When YCu in Pm-3m is calculated with HSE06+D3, the conventional cell volume (Z = 1) is 39.88 Å³.
When RaSm63 in Fm-3m is calculated with DFT (r2SCAN), the conventional cell volume is 8773 Å³ and the number of formula units Z is 4.
When K3Cu3As2 in R-3m is calculated with DFT (PBEsol), the conventional cell volume (hexagonal axes) is 568.7 Å³ and the number of formula units Z is 3.
When Pd5Ag2Te in I4mm is calculated with hybrid DFT (HSE06), the conventional cell volume is 265.8 Å³, the number of formula units Z is 2 and the volume per atom is 16.61 Å³.
When PdAuIn2 in P4/mmm is calculated with DFT (LDA), the conventional cell volume is 71.35 Å³, the number of formula units Z is 1 and the volume per atom is 17.84 Å³.
When NbW2Mo in Immm is calculated with PET-OMat-S (machine-learned potential), the conventional cell volume (8 atoms) is 132.2 Å³.
We ran r²SCAN+rVV10 on RbInSn2F6 in Fm-3m and found that its conventional cell volume is 799.6 Å³, its number of formula units Z is 4 and its volume per atom is 19.99 Å³.
When CoSnSi in F-43m is calculated with DFT (r2SCAN), the conventional cell volume (12 atoms) is 190.8 Å³.
We ran MACE-MPA-0 (machine-learned potential) on Sc2GaAlO6 in Cm and found that its conventional cell volume is 221.3 Å³ and its number of atoms in the cell is 20.
We ran MACE-MPA-0 (machine-learned potential) on Zr3Ru2Cu in P4/mmm and found that its conventional cell volume is 105.9 Å³ and its number of atoms in the cell is 6.
When Li2O in Fm-3m is calculated with DFT (r2SCAN), the conventional cell volume is 95.61 Å³ and the number of formula units Z is 4.
We ran r²SCAN+rVV10 on Zn3BeO4 in Pmn21 and found that its conventional cell volume is 164.6 Å³ and its number of atoms in the cell is 16.
When Mg2ZnIn2 in Amm2 is calculated with DFT (r2SCAN), the conventional cell volume is 213.8 Å³ and the number of atoms in the cell is 10.
When PdFe in Pm-3m is calculated with DFT (PBE) (remark: not the ground state), the conventional cell volume (2 atoms) is 28.34 Å³.
We ran DFT (r2SCAN) on FeCo3 in P-6m2 and found that its conventional cell volume (4 atoms) is 43.90 Å³.
We ran BEEF-vdW on CoGaSn in Ima2 and found that its conventional cell volume (Z = 4) is 200.5 Å³.
We ran DFT (r2SCAN) on CuCdNp2O8 in Cmmm and found that its conventional cell volume (24 atoms) is 312.0 Å³.
When Na2WTcO6 in P21/c is calculated with r²SCAN+U, the conventional cell volume (Z = 2) is 224.2 Å³.
We ran DFT (r2SCAN) on Zn4S3Se in Pmm2 and found that its conventional cell volume is 162.5 Å³, its number of formula units Z is 1 and its volume per atom is 20.32 Å³.
We ran WC on SrAlZn2Ga in Imm2 and found that its conventional cell volume is 199.4 Å³ and its number of atoms in the cell is 10.
We ran CHGNet 0.3.0 (machine-learned potential) on NaP3O8 in C2/m and found that its conventional cell volume is 273.4 Å³ and its number of formula units Z is 2.
We ran PBE+D3(BJ) on TaMoS4 in P-6m2 and found that its conventional cell volume is 108.4 Å³ and its number of atoms in the cell is 6.
We ran r²SCAN+SOC on Ti7Mo in P4/mmm and found that its conventional cell volume (8 atoms) is 136.3 Å³ and its volume per atom is 17.04 Å³.
We ran hybrid DFT (HSE06) on rock salt BaO in Fm-3m and found that its conventional cell volume is 169.3 Å³, its number of formula units Z is 4 and its volume per atom is 21.16 Å³.